[PBEsol] TiZr2Lu5N8 (C2/m, monoclinic), wavelength: 555, thickness: 200: color coordinate a* = -10, b* (yellowness/blueness) = -5, C*ab = 11, solar absorptance of a flat surface = 50 %, light transmittance τv of a layer of thickness 200 nm under daylight illumination = 2 %, hyperbolic bandwidth = 0.00 eV
[r2SCAN] Zn4CuPdLa2 (Amm2, orthorhombic): unscreened Drude plasma energy = 3.47 eV, minimum Drude plasma frequency over polarization directions = 2.81 eV, lowest bulk plasmon energy = 12.30 eV, LSPR quality factor −ε′/ε″ (λ = 633 nm) = 0.09, total solar absorptance of an opaque surface = 39 %, visible light transmission (VLT) through a 10 nm film = 19 %
[r2SCAN+rVV10] CsTlSe4 (Cm): formation energy relative to the convex hull = 68 meV per atom, cohesive energy = 2.82 eV/atom, mass density = 5.76 g cm⁻³, E_form (SOC) = -0.478 eV/atom
[r2SCAN] (110) NiMg4 surface (I4/m, tetragonal), terminated by Mg over Mg and Ni: work function = 3.53 eV
[r2SCAN+rVV10] sillenite-type Bi12GeO20(100) covered by 3C-Ag(111), lattice match 3 (remark: this method failed a lab check: work of separation): interfacial work of separation = 0.704 J m-2
[PBEsol, with HSE06's band energies] RhGa3Zn2O8 (R-3m, rhombohedral), carriers: electrons: acoustic-mode share of the resistance to electron transport, to the nearest 5 percent = 0.00 %, DOS effective mass m*d of electrons with HSE06 band energies = 0.30 mₑ
[PET-MAD, harmonic, on a structure that the potential relaxed and DFT didn't] Cu3YGe2 (P4/nmm, tetragonal): lowest Γ-point optical phonon frequency from a machine-learned potential (negative if imaginary) = 10 cm⁻¹, highest Γ-point phonon frequency without LO-TO splitting (machine-learning potential) = 264 cm⁻¹, lowest cell-doubling zone-boundary phonon frequency (MLIP, imaginary modes shown as negative) = 5 cm⁻¹, imaginary soft-mode frequency from an ML potential (most negative value, 0 if none) = 0 cm⁻¹, upper limit of the phonon spectrum predicted by an ML potential = 280 cm⁻¹, MLIP-predicted mean phonon wavenumber = 155 cm⁻¹
[r2SCAN] SnTiY (P4/nmm, tetragonal): unscreened Drude plasma energy = 2.60 eV, minimum Drude plasma frequency over polarization directions = 1.66 eV, lowest bulk plasmon energy = 14.42 eV, total solar absorptance of an opaque surface = 52 %, visible light transmission (VLT) through a 10 nm film = 25 %, energy width ΔE of the hyperbolic window = 0.00 eV
[PBEsol] Cd3Mg2S4Se (Imm2, orthorhombic), (001)-plane biaxial strain: -0.75%: strain energy = 0.406 meV per atom, mean in-plane stress (negative in compression) = -0.357 GPa
[r2SCAN with HSE06 band edges] ilmenite-type zinc tin trioxide (R-3, rhombohedral), F-for-O substitution (F_O), under the most favorable growth conditions for the defect: formation energy with the Fermi level at midgap = -1.04 eV
[r2SCAN+rVV10] ordered Mg0.25Cd0.75Cl2 (R-3m, rhombohedral): me* (DOS) = 0.40 mₑ, effective density of states in the conduction band at 300 K = 6.3e+18 per cm³, energy difference between the first and second conduction bands = 0.64 eV, effective hole mass = 2.8 mₑ, valence band DOS mass = 9.6 mₑ, NV (300 K) = 7.5e+20 per cm³
[HSE06] VTlAgF6 (F-43m, cubic) (remark: doubtful: the cells may be in different spin or electronic states, so their differences needn't come from the stated change): calculated band gap = 0.00 eV
[r2SCAN+rVV10] C26H22MnN12 (P-1, triclinic): site-resolved magnetic moment (Mn) = 4.17 μB
[r2SCAN with HSE06's shift] a-Ga29Se55S16 (remark: a learned potential made the glass): refractive index at 1550 nm = 2.575
[r2SCAN+rVV10 with HSE06 band edges] tetragonal AlInP2(100) [zincblende (110)]/tetragonal BaTiO3(110): Ev(AlInP2) - Ev(BaTiO3) = 3.22 eV, Ec(AlInP2) - Ec(BaTiO3) = 2.13 eV
[r2SCAN+rVV10] amorphous 39.1La2O3·43.8HfO2·17.2Nb2O5 (remark: a learned potential made the glass): isochoric specific heat capacity from harmonic phonons at 500 K = 0.382 J/g·K, isochoric specific heat capacity from harmonic phonons at 600 K = 0.393 J/g·K
[r2SCAN] CaRh2Ga9 (P6/mmm): G = 40.2 GPa, Young's modulus E = 104 GPa, Poisson's ratio σ = 0.29, mass density = 6.71 g cm⁻³, bulk modulus of elasticity = 80.0 GPa, A^U = 0.27
[r2SCAN with HSE06 band edges] zinc aluminum selenide (I-4, tetragonal), Ni-for-Zn substitution (Ni_Zn): no. of unpaired electrons for defect charge +1 = 3, no. of unpaired electrons for defect charge 0 = 2, no. of unpaired electrons for defect charge -1 = 1
[HSE06] BxIn1−xP (x = 0.967) (P6_3mc, hexagonal), random alloy: calculated E_gap with SO coupling = 1.71 eV, calculated min. direct Eg (sampled k-points) = 4.20 eV, calculated bowing constant of the band gap = 1.28 eV
[r2SCAN0] cubic double perovskite barium magnesium tungstate: electronic part of the relative permittivity (εel) = 3.88, min. optical phonon freq. (Γ point) = 127 cm⁻¹, highest phonon frequency at Γ with the non-analytical term correction = 850 cm⁻¹
[r2SCAN] AgRh2Y2 (P4/mbm, tetragonal): G = 30.9 GPa, Young's modulus E = 84.4 GPa, Poisson's ratio σ = 0.37, mass density = 8.04 g cm⁻³, bulk modulus of elasticity = 106 GPa, A^U = 0.30
[r2SCAN] CuPd3Ba2 (R-3m, rhombohedral): lightness (L*) = 74, a* value = 2, b* value = 1, CIELAB chroma C* = 2
[r2SCAN+rVV10] loellingite FeAs2(101) covered by tetragonal FePt(001): shortest interfacial contact distance = 2.36 Å, interface dipole (ID) = -0.286 eV
[r2SCAN] Rb2As2Se3S (P1, triclinic): r2SCAN band gap before spin-orbit correction = 1.74 eV
[r2SCAN] Ag2CuPt5 (I4/mmm, tetragonal): number of 5d electrons per platinum atom in filled states = 9.0, DOS-weighted average of E − EF over occupied Pt 5d states = -3.14 eV, number of 3d electrons per copper atom in filled states = 9.8, DOS-weighted average of E − EF over occupied Cu 3d states = -2.22 eV, number of 4d electrons per silver atom in filled states = 9.8, DOS-weighted average of E − EF over occupied Ag 4d states = -4.43 eV
[r2SCAN+rVV10 with HSE06 band edges] Fd-3m LiZn(110) on R-3c InF3(10-14) (remark: this method failed a lab check: a barrier's change between two metals on one substrate): Schottky barrier Φn = -0.0428 eV, Schottky barrier Φp = 6.48 eV
[r2SCAN] (10-10) W4Zr9B surface (P6_3/mmc, hexagonal): F adsorption energy (r2SCAN) = -3.143 eV
[LDA] PNSe (I2_12_12_1, orthorhombic): speed of sound (shear waves, polycrystal) = 2.708 km s⁻¹, Debye temperature ΘD from the average sound velocity = 335.6 K
[HSEsol+SOC] In2Te (P-3m1, trigonal): calculated band gap = 0.00 eV
[r2SCAN] Mg8Cd8OTe3Se12 (C2), (100) surface: surface formation energy = 0.62 J m-2
[r2SCAN shifted to the HSE06 gap] Am6NpO12 (R-3, rhombohedral): index of refraction at 589 nm for light polarized perpendicular to the c-axis = 2.83, refractive index along the c axis at 589 nm = 2.66
[r2SCAN] MgCdSi2As4 (I-4): electron-phonon contribution to the band gap temperature coefficient at 300 K (fixed lattice) = -0.37 meV/K, explicit (electron-phonon) part of the zero-point shift of Eg = -63 meV, constant-volume vibrational band-gap renormalisation at 300 K = -139 meV